DFT results

rhombohedral CdInAsS (R3m, no. 160), H at an interstitial site, in the growth that favours it most / r²SCAN+rVV10 with HSE06 band edges / formation energy ΔE_f with the Fermi level at the center of the bandgap 1.34 eV
cubic Li13In3 (Fd-3m, no. 227) / r2SCAN meta-GGA / ħω_p 2.35 eV / v_F,rms 5.31 ×10⁵ m/s / resistivity–mean free path product (ρλ) 51.3 ×10⁻¹⁶ Ω m²